* CuGaSe2 (P-4m2): r2SCAN unit cell volume 87.16 Å³, number of formula units Z 1
* calcium aluminum oxide (Ca$_3$AlO) (Pm$\bar{3}$m, no. 221): r2SCAN unit cell volume 112.2 Å³, number of atoms in the cell 5, volume per atom 22.44 Å³